crystal, symmetry, case, method, result
NaBaLaCl₆, #143, -, "PBEsol, harmonic", "ratio of upper to lower edge frequency of the lowest phonon band gap (PBEsol, 1 if no gap) 1; E_ZPE from PBEsol phonons 25.7 meV per atom; vibrational entropy at 298 K (PBEsol) 338.4 J/(mol K); constant-volume heat capacity at 298 K (PBEsol, harmonic approximation) 215.1 J/(mol K)"
Ti₂O₃(C₄O₄), #65, -, "PBEsol, harmonic", "ratio of upper to lower edge frequency of the lowest phonon band gap (PBEsol, 1 if no gap) 1.21; E_ZPE from PBEsol phonons 105.2 meV per atom; vibrational entropy at 298 K (PBEsol) 202 J/(mol K)"
Sr₂Y₄As₃, #164, element: Sr, "PBEsol, harmonic", "ratio of upper to lower edge frequency of the lowest phonon band gap (PBEsol, 1 if no gap) 1.04; E_ZPE from PBEsol phonons 24.8 meV per atom; vibrational entropy at 298 K (PBEsol) 351.9 J/(mol K); constant-volume heat capacity at 298 K (PBEsol, harmonic approximation) 216.0 J/(mol K); PBEsol strontium phonon band center 76 cm-1; DFT-PBEsol per-axis ⟨u²⟩^(1/2) of Sr at T = 298 K 0.138 Å"
SrMg₅Sn₃, #123, element: Sr, "PBEsol, harmonic", "ratio of upper to lower edge frequency of the lowest phonon band gap (PBEsol, 1 if no gap) 1; E_ZPE from PBEsol phonons 25.7 meV per atom; vibrational entropy at 298 K (PBEsol) 353.7 J/(mol K); PBEsol strontium phonon band center 76 cm-1; PBEsol ⟨F⟩ of Sr 31 N/m; DFT-PBEsol per-axis ⟨u²⟩^(1/2) of Sr at T = 0 K 0.0523 Å"